CrB-type HfAl [Cmcm] | DFT-PBEsol | volume of the conventional unit cell (Z = 4) 148.5 Å³
trigonal TaReS3Te [P3m1] | PBE+D3(BJ) | unit-cell volume (6 atoms) 118.3 Å³
cubic SrLaAgIn [F-43m] | vdW-DF-cx | unit cell volume 468.1 Å³ | number of atoms in the cell 16
trigonal NiVCl6 [P312] | r2SCAN+U | volume of the unit cell 194.6 Å³ | number of formula units Z 1
trigonal HfTaPtSe6 [P3m1] | r2SCAN+rVV10 | unit cell volume (9 atoms) 208.4 Å³ | volume per atom 23.16 Å³
trigonal BaLaCd2Sn2 [P-3m1] | MACE-MPA-0 (machine-learned potential) | conventional cell volume 187.9 Å³ | number of formula units Z 1
trigonal NbW2AlN4 [P3m1] | PET-OMat-S (machine-learned potential) | unit cell volume 95.37 Å³ | number of atoms in the cell 8
CaMg4Au2 [P42/mnm] | DFT (r2SCAN) | unit cell volume (Z = 2) 306.9 Å³
orthorhombic VFe3Al2 [Cmmm] | DFT (r2SCAN) | cell volume (Z = 4) 287.0 Å³
tetragonal Ca3ErPd4 [P4/mmm] | DFT (r2SCAN) | cell volume V 171.0 Å³ | number of atoms in the cell 8 | volume per atom 21.37 Å³
Ag2ZnSnTe4 [I-42m] | DFT-PBEsol | unit cell volume 496.3 Å³ | number of formula units Z 2
trigonal SnZn3O4 [P3m1] | DFT-PBEsol | unit cell volume (8 atoms) 105.9 Å³